Simulation summary

When Sr3Zn8Al3 in Immm is calculated with r²SCAN, the bare conduction-electron plasma energy E$_{p}$ is 4.03 eV, the minimum unscreened ħω_p over polarizations is 2.98 eV, the lowest plasmon energy is 11.95 eV, the plasmonic quality factor −ε$_{1}$/ε$_{2}$ at 633 nm is 0.54, the solar energy absorption of an opaque layer is 30 % and the luminous transmittance of a 10 nm thick film is 20 %.
When C22H16AgN2O8S8 in P-1 is calculated with r²SCAN+rVV10, the bare conduction-electron plasma energy E$_{p}$ is 0.92 eV, the minimum unscreened ħω_p over polarizations is 0.00 eV, the lowest plasmon energy is 0.67 eV, the interband transition threshold is 3.09 eV, the spectral width of the transmission window above the plasmon is 2.42 eV and the solar energy absorption of an opaque layer is 87 %.